RbBa2US5 [Immm]; r²SCAN+rVV10; unit-cell volume (Z = 2) 574.4 Å³
Si3Ge5 [P-43m]; DFT-PBEsol; conventional cell volume 174.4 Å³; number of formula units Z 1
GeSi2N4 [Imma]; WC; unit-cell volume 249.4 Å³; number of formula units Z 4
orthorhombic Ge$_{4}$S$_{2}$SeTe [Pmmm]; PET-OMAD-S (machine-learned potential); unit cell volume (8 atoms) 171.8 Å³
Ti3ZrSi8 [Cm]; DFT-PBEsol; volume of the conventional unit cell 350.7 Å³; number of formula units Z 2
Nb2C [Pnnm]; DFT-PBEsol; volume of the unit cell (Z = 2) 82.11 Å³; volume per atom 13.68 Å³
Sn2GeSi3N8 [Pm]; DFT-PBE; cell volume V (14 atoms) 179.4 Å³
stannite Cu$_{2}$CoGeSe$_{4}$; PET-OMat-S (machine-learned potential); cell volume 352.2 Å³; number of atoms in the cell 16; volume per atom 22.01 Å³
tetragonal CoMn$_{2}$S$_{3}$ [I$\bar{4}$2d]; r²SCAN+rVV10; volume of the unit cell (Z = 8) 949.4 Å³
tetragonal Sc$_{5}$CdZn$_{4}$ [P4/mmm]; DFT-r2SCAN; unit cell volume 191.3 Å³; number of atoms in the cell 10; volume per atom 19.13 Å³
tetragonal La$_{10}$Os$_{7}$Ir$_{3}$Si$_{10}$ [P$\bar{4}$m2]; DFT-r2SCAN; volume of the unit cell 648.6 Å³; number of formula units Z 1; volume per atom 21.62 Å³
tetragonal NpRh$_{2}$Ge$_{2}$ [I4/mmm]; DFT-PBEsol; conventional cell volume (Z = 2) 170.8 Å³
Hf2TiC2N [P3m1]; r²SCAN+rVV10; conventional cell volume 68.48 Å³; number of formula units Z 1
orthorhombic GeH$_{4}$ [Imm2]; r²SCAN+D4; volume of the unit cell (Z = 2) 115.5 Å³
orthorhombic IrGe [Pnma]; optB88-vdW; volume of the conventional unit cell (8 atoms) 131.0 Å³
Fe3Sn [Fm-3m]; DFT-PBEsol; unit cell volume (Z = 4) 208.3 Å³
orthorhombic InAlBSb$_{3}$ [Imm2]; HISS; unit cell volume (12 atoms) 318.4 Å³
elpasolite K$_{2}$LiAlF$_{6}$ [Fm$\bar{3}$m]; SevenNet-0 (machine-learned potential); unit cell volume 507.9 Å³; number of atoms in the cell 40; volume per atom 12.70 Å³
L12 TiPd$_{3}$ [Pm$\bar{3}$m]; PET-OMat-S (machine-learned potential); volume of the conventional unit cell 60.36 Å³; number of formula units Z 1
BaSnGe3 [I4mm]; DFT-r2SCAN; volume of the conventional unit cell (10 atoms) 259.1 Å³; volume per atom 25.91 Å³
trigonal MgCu$_{2}$Zn$_{3}$O$_{6}$ [P31m]; MACE-MPA-0 (machine-learned potential); unit cell volume (12 atoms) 146.5 Å³
Zr2AuC [P63/mmc]; DFT-PBEsol; unit-cell volume 132.0 Å³; number of atoms in the cell 8; volume per atom 16.50 Å³
Ti2Ru3Sn [P-3m1]; DFT-r2SCAN; volume of the unit cell (6 atoms) 90.07 Å³
hexagonal La$_{3}$ScBi$_{2}$Sb$_{3}$ [P6$_{3}$/mcm]; r²SCAN+rVV10; volume of the conventional unit cell 527.8 Å³; number of atoms in the cell 18; volume per atom 29.32 Å³